Calculated properties

CuPdAsO6 (P-31c) was studied in DFT-r2SCAN, where its field gradient Vzz (Cu) equals 0.97 ×10²¹ V/m², its field gradient's asymmetry (Cu) equals 0.00, its quadrupole coupling size (Cu) equals 5.14 MHz, its highest NQR line (Cu) equals 2.57 MHz, its field gradient Vzz (As) equals 2.21 ×10²¹ V/m² and its field gradient's asymmetry (As) equals 0.00.
intermetallic RbKPb2Bi2 (Imm2) was studied in r²SCAN+rVV10, where its electrons per atom (filled shells, Pb 6p) equals 2.4, its band centre from the Fermi level (filled shells, Pb 6p) equals -2.23 eV, its electrons per atom (filled shells, Bi 6s) equals 1.8, its band centre from the Fermi level (filled shells, Bi 6s) equals -10.66 eV, its electrons per atom (filled shells, Bi 6p) equals 3.5 and its band centre from the Fermi level (filled shells, Bi 6p) equals -2.15 eV.